First-principles data

monoclinic LaInGeS₄ (space group #4) by r2SCAN+SOC → Seebeck coefficient along the most conductive principal axis at 900 K without doping 573 uV/K, thermoelectric power of the undoped crystal along its second-best conducting axis at 900 K -526 uV/K, Seebeck coefficient α without doping (third most conductive axis, T = 900 K) 140 uV/K
orthorhombic Ag₂SiTe₃ (space group #36) by r2SCAN+SOC (remark: The undoped crystal's own electrons and holes change the coefficient by 10 μV/K or more up to 10¹⁹ per cm³ at 900 K, and the second set's often at heavier doping and lower temperature too. Those values hang on the gap, and on giving electrons and holes the same relaxation time. r2SCAN usually makes a gap too narrow. HSE06 gives these bands a gap of 1.12 eV) → intrinsic Seebeck coefficient along the a axis at 600 K -222 uV/K, intrinsic Seebeck coefficient along the a axis at 900 K -94 uV/K, Seebeck tensor component Sbb at 600 K without doping 8 uV/K, Seebeck tensor component Sbb at 900 K without doping 93 uV/K, c-axis Seebeck coefficient αc (undoped, T = 600 K) 36 uV/K, c-axis Seebeck coefficient αc (undoped, T = 900 K) 68 uV/K
tetragonal Hg₄TeSeS₂ (space group #121) by r2SCAN+SOC (remark: The undoped crystal's own electrons and holes change the coefficient by 10 μV/K or more up to 10¹⁹ per cm³ at 300 K, up to 10²⁰ at 600 K and up to 10²⁰ at 900 K, and the second set's often at heavier doping and lower temperature too. Those values, of which some even have their sign reversed, hang on the gap, and on giving electrons and holes the same relaxation time. r2SCAN usually makes a gap too narrow) → 300 K thermoelectric power (TEP) without doping -60 uV/K, 600 K thermoelectric power (TEP) without doping -49 uV/K, 900 K thermoelectric power (TEP) without doping -39 uV/K
AgCu2AsS4 (space group I-42m) by HSE06+SOC → intrinsic Seebeck coefficient along the a axis at 600 K -245 uV/K, intrinsic Seebeck coefficient along the a axis at 900 K -74 uV/K, c-axis Seebeck coefficient αc (undoped, T = 900 K) 82 uV/K
orthorhombic Hg₂BeTe₃ (space group #36) by r2SCAN+SOC (remark: The undoped crystal's own electrons and holes change the coefficient by 10 μV/K or more up to 10¹⁸ per cm³ at 900 K, and the second set's often at heavier doping and lower temperature too. Those values hang on the gap, and on giving electrons and holes the same relaxation time. r2SCAN usually makes a gap too narrow. HSE06 gives these bands a gap of 0.93 eV) → 300 K thermoelectric power (TEP) without doping -635 uV/K, 600 K thermoelectric power (TEP) without doping -354 uV/K, 900 K thermoelectric power (TEP) without doping -249 uV/K
arsenopyrite (FeAsS) by r2SCAN+SOC (remark: The undoped crystal's own electrons and holes change the coefficient by 10 μV/K or more up to 10¹⁸ per cm³ at 600 K and up to 10²⁰ at 900 K, and the second set's often at heavier doping and lower temperature too. Those values, of which some even have their sign reversed, hang on the gap, and on giving electrons and holes the same relaxation time. r2SCAN usually makes a gap too narrow) → 600 K thermoelectric power (TEP) without doping -71 uV/K, 900 K thermoelectric power (TEP) without doping -126 uV/K
tetragonal Ca₃W₂N₆ (space group #139) by r2SCAN+SOC (remark: The undoped crystal's own electrons and holes change the coefficient by 10 μV/K or more up to 10²¹ per cm³ at 300 K, up to 10²¹ at 600 K and up to 10²¹ at 900 K, and the second set's often at heavier doping and lower temperature too. Those values hang on the overlap, and on giving electrons and holes the same relaxation time. r2SCAN can close a real gap. HSE06 gives these bands no gap) → 300 K thermoelectric power (TEP) without doping 3 uV/K, 600 K thermoelectric power (TEP) without doping 5 uV/K, 900 K thermoelectric power (TEP) without doping 5 uV/K
tetragonal BeSiSb₂ (space group #122) by HSE06+SOC → intrinsic Seebeck coefficient along the a axis at 600 K 67 uV/K, intrinsic Seebeck coefficient along the a axis at 900 K 47 uV/K, c-axis Seebeck coefficient αc (undoped, T = 600 K) 224 uV/K, c-axis Seebeck coefficient αc (undoped, T = 900 K) 150 uV/K
ST12 Ge by r2SCAN+SOC (remark: The undoped crystal's own electrons and holes change the coefficient by 10 μV/K or more up to 10¹⁸ per cm³ at 600 K and up to 10¹⁹ at 900 K, and the second set's often at heavier doping and lower temperature too. Those values hang on the gap, and on giving electrons and holes the same relaxation time. r2SCAN usually makes a gap too narrow. HSE06 gives these bands a gap of 0.93 eV) → intrinsic Seebeck coefficient along the a axis at 600 K -226 uV/K, intrinsic Seebeck coefficient along the a axis at 900 K -186 uV/K, c-axis Seebeck coefficient αc (undoped, T = 600 K) -357 uV/K, c-axis Seebeck coefficient αc (undoped, T = 900 K) -216 uV/K
monoclinic BiSbTe₃ (space group #10) by r2SCAN+SOC (remark: The undoped crystal's own electrons and holes change the coefficient by 10 μV/K or more up to 10¹⁹ per cm³ at 300 K, up to 10²⁰ at 600 K and up to 10²⁰ at 900 K, and the second set's often at heavier doping and lower temperature too. Those values hang on the gap, and on giving electrons and holes the same relaxation time. r2SCAN usually makes a gap too narrow. HSE06 gives these bands a gap of 0.12 eV) → 300 K thermoelectric power (TEP) without doping 86 uV/K, 600 K thermoelectric power (TEP) without doping 45 uV/K, 900 K thermoelectric power (TEP) without doping 27 uV/K
monoclinic InSiS₃ (space group #12) by r2SCAN+SOC → 900 K thermoelectric power (TEP) without doping -658 uV/K
hexagonal AgAuIn₂O₄ (space group #187) by HSE06+SOC → intrinsic Seebeck coefficient along the a axis at 600 K 18 uV/K, intrinsic Seebeck coefficient along the a axis at 900 K 15 uV/K, c-axis Seebeck coefficient αc (undoped, T = 600 K) -534 uV/K, c-axis Seebeck coefficient αc (undoped, T = 900 K) -377 uV/K
orthorhombic Bi₂Te₃ (space group #42) by HSE06+SOC → 300 K thermoelectric power (TEP) without doping -159 uV/K, 600 K thermoelectric power (TEP) without doping -84 uV/K, 900 K thermoelectric power (TEP) without doping -57 uV/K
orthorhombic MgCd₃O₄ (space group #65) by HSE06+SOC → intrinsic Seebeck coefficient along the a axis at 900 K -417 uV/K, Seebeck tensor component Sbb at 900 K without doping -313 uV/K, c-axis Seebeck coefficient αc (undoped, T = 900 K) -403 uV/K
rhombohedral Hg₅Se₄S (space group #160) by r2SCAN+SOC (remark: The undoped crystal's own electrons and holes change the coefficient by 10 μV/K or more up to 10¹⁹ per cm³ at 300 K, up to 10²⁰ at 600 K and up to 10²⁰ at 900 K, and the second set's often at heavier doping and lower temperature too. Those values, of which some even have their sign reversed, hang on the overlap, and on giving electrons and holes the same relaxation time. r2SCAN can close a real gap) → intrinsic Seebeck coefficient along the a axis at room temperature -50 uV/K, intrinsic Seebeck coefficient along the a axis at 600 K -52 uV/K, intrinsic Seebeck coefficient along the a axis at 900 K -47 uV/K, c-axis Seebeck coefficient αc (undoped, T = 300 K) -124 uV/K, c-axis Seebeck coefficient αc (undoped, T = 600 K) -110 uV/K, c-axis Seebeck coefficient αc (undoped, T = 900 K) -93 uV/K
InGaAsP (space group R3m) by r2SCAN+SOC (remark: The undoped crystal's own electrons and holes change the coefficient by 10 μV/K or more up to 10¹⁸ per cm³ at 600 K and up to 10¹⁹ at 900 K, and the second set's often at heavier doping and lower temperature too. Those values, of which some even have their sign reversed, hang on the gap, and on giving electrons and holes the same relaxation time. r2SCAN usually makes a gap too narrow. HSE06 gives these bands a gap of 0.61 eV) → 300 K thermoelectric power (TEP) without doping -268 uV/K, 600 K thermoelectric power (TEP) without doping -161 uV/K, 900 K thermoelectric power (TEP) without doping -116 uV/K